First-principles data

| Compound | Space group | Theory | Remark | Result |
|---|---|---|---|---|
| beta-LiAl | Fd-3m | PET-OMat-S (machine-learned potential) | - | conventional cell volume (16 atoms) 254.7 Å³ |
| HfZr₂GeO₈ | Pm, No. 6 | PBEsol | - | conventional cell volume 232.5 Å³; number of atoms in the cell 12 |
| YAgSSe | Cmm2 | PBEsol | - | conventional cell volume 354.7 Å³; number of atoms in the cell 16 |
| AlB₄P₄N | R3m, No. 160 | r²SCAN | - | conventional cell volume (hexagonal axes, 30 atoms) 348.3 Å³ |
| calcium metavanadate | C2/m, No. 12 | r²SCAN | - | conventional cell volume 255.8 Å³; number of formula units Z 2 |
| zinc titanium nitride | I4₁/amd, No. 141 | PBEsol | - | conventional cell volume (16 atoms) 155.3 Å³; volume per atom 9.707 Å³ |
| BaSrHfZrO₆ | P4/nmm, No. 129 | SevenNet-l3i5 (machine-learned potential) | - | conventional cell volume 296.3 Å³; number of formula units Z 2 |
| Na2TaNbO6 | R3 | MACE-MPA-0 (machine-learned potential) | - | conventional cell volume (hexagonal axes) 372.2 Å³; number of formula units Z 3; volume per atom 12.41 Å³ |
| Cd₆S₃SeTe₂ | Cm, No. 8 | Stillinger-Weber (force field) | - | conventional cell volume 675.5 Å³; number of formula units Z 2 |
| AuAg4 | I4/mmm | HSE06 | - | conventional cell volume 176.5 Å³; number of atoms in the cell 10 |
| D03 tricopper antimonide | - | MS2 | - | conventional cell volume 228.8 Å³; number of formula units Z 4 |
| antiperovskite Sc3BIn | Pm-3m | r²SCAN | - | conventional cell volume (Z = 1) 103.0 Å³ |
| V₃CoIr₆ | P2₁/m, No. 11 | r²SCAN | - | conventional cell volume 270.6 Å³; number of atoms in the cell 20 |
| Ga3Al2N2SbP2 | Cm | PBEsol | - | conventional cell volume 341.0 Å³; number of atoms in the cell 20 |
| neptunium(IV) oxide | Fm3̄m, No. 225 | MACE-MPA-0 (machine-learned potential) | - | conventional cell volume (12 atoms) 156.5 Å³ |
| monoclinic As2Se3 | P21/c | PBE+D3(BJ) | - | conventional cell volume 482.7 Å³; number of formula units Z 4; volume per atom 24.14 Å³ |
| Au₂ZrAl | Fm3̄m, No. 225 | r²SCAN | - | conventional cell volume 288.8 Å³; number of formula units Z 4 |
| BaCaMn₈As₄ | P2/m, No. 10 | r²SCAN | doubtful: the cells may be in different spin or electronic states, so their differences needn't come from the stated change | conventional cell volume 283.1 Å³; number of atoms in the cell 14 |
| Ta2NiSi2 | P4/mbm | r²SCAN | - | conventional cell volume 141.7 Å³; number of formula units Z 2 |
| Ca₂Y₄SO₇ | R3m, No. 160 | r²SCAN-L | - | conventional cell volume (hexagonal axes, Z = 3) 699.5 Å³ |
| SrPt₂Si₂ | P4/nmm, No. 129 | r²SCAN | - | conventional cell volume (10 atoms) 183.3 Å³ |
| 4H-SiC | P63mc | r²SCAN | - | conventional cell volume (Z = 4) 82.59 Å³ |
| Sc₂BiGaO | P4/mmm, No. 123 | HSE06 | - | conventional cell volume (Z = 1) 97.85 Å³ |
| Y₂BiO₂ | I4/mmm, No. 139 | PBEsol | - | conventional cell volume (10 atoms) 196.5 Å³ |
| HfSc3Ir2 | Fmm2 | r²SCAN | - | conventional cell volume (24 atoms) 481.3 Å³ |
| CsSrH₂F | P4/mmm, No. 123 | r²SCAN | - | conventional cell volume 112.0 Å³; number of formula units Z 1 |
| Pd₃Zn₄ | C2/m, No. 12 | r²SCAN | - | conventional cell volume 196.1 Å³; number of formula units Z 2 |
| LiScAuAl | F4̄3m, No. 216 | PET-OMat-S (machine-learned potential) | - | conventional cell volume (16 atoms) 266.8 Å³ |
| perovskite rubidium manganese trifluoride | Pm3̄m, No. 221 | r²SCAN+U | - | conventional cell volume 76.40 Å³; number of atoms in the cell 5; volume per atom 15.28 Å³ |
| Rb₂NiP₂ | Immm, No. 71 | r²SCAN | - | conventional cell volume 268.8 Å³; number of atoms in the cell 10 |
| GeSb2Te4 | I-4m2 | MACE-MPA-0 (machine-learned potential) | - | conventional cell volume (Z = 2) 449.2 Å³; volume per atom 32.09 Å³ |
| WMoSe₄ | P6̄m2, No. 187 | optB88-vdW | - | conventional cell volume 128.1 Å³; number of formula units Z 1 |